{"formula": "brookite (TiO2)", "case": "N-for-O substitution, 8c site (0.18, 0.51, 0.35), most favorable growth conditions for this defect", "xc": "r2SCAN with HSE06 band edges", "remark": "further charges may be stable", "formation energy with the Fermi level at midgap [eV]": 2.14}
{"formula": "MgTa2O6", "sg": "P42/mnm", "case": "Li on Mg's site, in the growth that favours it most", "xc": "r2SCAN with HSE06 band edges", "remark": "further charges may be stable", "formation energy with the Fermi level at midgap [eV]": 0.25}
{"formula": "RbTi2Br9", "sg": "P2/c, #13", "case": "Sr-for-Rb substitution, atomic chemical potentials pinned by the products of host decomposition", "xc": "r2SCAN+rVV10 with HSE06 band edges", "remark": "further charges may be stable", "formation energy with the Fermi level at midgap [eV]": 0.28}
{"formula": "Ga2TeSe2", "sg": "I41md, #109", "case": "N-for-Se substitution, in the growth regime where the defect forms most readily", "xc": "r2SCAN+rVV10 with HSE06 band edges", "remark": "further charges may be stable", "formation energy with the Fermi level at midgap [eV]": 1.61}